Q: What does r2SCAN+SOC give for Hf2AlC in C2/m?
A: The volume of the conventional unit cell is 131.8 Å³, the number of formula units Z is 2 and the volume per atom is 16.48 Å³.